D019 Ti3In [P63/mmc] was studied in AM05, where its cell volume equals 139.8 Å³ and its number of atoms in the cell equals 8.
LiBaLaTeO6 [F-43m] was studied in r²SCAN, where its cell volume (Z = 4) equals 512.0 Å³ and its volume per atom equals 12.80 Å³.
Within PBE+D3(BJ), In3NPAs [No. 156] is found to have a cell volume (6 atoms) of 139.7 Å³.
cesium palladium arsenide (Cs2PdAs2) [No. 63] was studied in r2SCAN+rVV10, where its cell volume (20 atoms) equals 678.8 Å³.
iron indium telluride (FeInTe2) [No. 43] was studied in r2SCAN+rVV10, where its cell volume (96 atoms) equals 2892 Å³.
Ga2BAs3 [Cmc21] was studied in r²SCAN, where its cell volume (24 atoms) equals 468.0 Å³.
Within GGA-PBE, CsCl-type ZnY is found to have a cell volume of 45.87 Å³ and a number of atoms in the cell of 2.
Within r²SCAN, BaIr2Ni [R3m] is found to have a cell volume (hexagonal axes, 12 atoms) of 270.7 Å³.
Within PET-MAD-S 1.6+D3(BJ) (machine-learned potential), zinc nitride (ZnN6) [No. 14] is found to have a cell volume of 380.2 Å³ and a number of formula units Z of 4.
Within GGA-PBEsol, ThSi2-type yttrium disilicide [No. 141] is found to have a cell volume of 224.5 Å³ and a number of formula units Z of 4.
BaCaBiSbO6 [R3] was studied in MACE-MPA-0 (machine-learned potential), where its cell volume (hexagonal axes) equals 464.4 Å³ and its number of atoms in the cell equals 30.
Within r2SCAN+D3(BJ), xenon [No. 229] is found to have a cell volume of 125.7 Å³ and a number of atoms in the cell of 2.
hafnium tantalum selenide (HfTaSe) [No. 129] was studied in vdW-DF-cx, where its cell volume (Z = 2) equals 115.4 Å³.
As4Te3 [No. 166] was studied in DFT-LDA, where its cell volume (hexagonal axes, Z = 3) equals 528.4 Å³.
AuAs3O6 [No. 10] was studied in r²SCAN, where its cell volume (10 atoms) equals 134.4 Å³.
Within SevenNet-0 (machine-learned potential), tantalum niobium nitride (Ta5NbN6) [No. 174] is found to have a cell volume of 139.2 Å³, a number of atoms in the cell of 12 and a volume per atom of 11.60 Å³.
Within r²SCAN, Mg5RhPd5Pb [I-4m2] is found to have a cell volume (Z = 2) of 387.6 Å³.
ruthenium oxide [No. 136] was studied in MACE-MPA-0 (machine-learned potential), where its cell volume equals 65.84 Å³ and its number of formula units Z equals 2.
Within r²SCAN, PbVF6 [P-1] is found to have a cell volume (Z = 1) of 120.3 Å³.
cadmium mercury zinc telluride (Cd2HgZnTe4) [No. 5] was studied in PET-OMat-S+D3(BJ) (machine-learned potential), where its cell volume equals 528.9 Å³, its number of atoms in the cell equals 16 and its volume per atom equals 33.05 Å³.
the Nb-W-Mo compound NbWMo2 [No. 225] was studied in r²SCAN, where its cell volume (16 atoms) equals 258.7 Å³.
InGaSbAs [No. 26] was studied in GGA-PBEsol, where its cell volume equals 226.2 Å³ and its number of formula units Z equals 2.
Within HSE, SnSiO4 [No. 173] is found to have a cell volume of 234.1 Å³ and a number of formula units Z of 2.
the Ca-Li compound CaLi [No. 221] was studied in HSE12s+SOC, where its cell volume (2 atoms) equals 65.52 Å³.
K2CdGeS4 [No. 82] was studied in rev-vdW-DF2, where its cell volume (Z = 2) equals 428.0 Å³.
NaRa(CO3)F [No. 174] was studied in r²SCAN, where its cell volume equals 105.1 Å³ and its number of formula units Z equals 1.
Within GGA-PBE, potassium chromium telluride (KCr5Te8) [No. 12] is found to have a cell volume (28 atoms) of 761.6 Å³.
lead tin oxide (Pb3Sn2O7) [No. 63] was studied in GGA-PBEsol, where its cell volume (48 atoms) equals 696.2 Å³.
LaYCu2Se4 [P-3m1] was studied in SevenNet-0 (machine-learned potential), where its cell volume (8 atoms) equals 247.0 Å³.
Within CHGNet 0.3.0 (machine-learned potential), iron germanide (Fe3Ge) [No. 225] is found to have a cell volume (16 atoms) of 188.7 Å³.
Within r²SCAN, praseodymium tin sulfide (Pr2SnS5) [No. 55] is found to have a cell volume of 358.6 Å³, a number of formula units Z of 2 and a volume per atom of 22.41 Å³.
Ni4O(OH)4F2 [No. 127] was studied in r2SCAN+U, where its cell volume equals 305.7 Å³ and its number of formula units Z equals 2.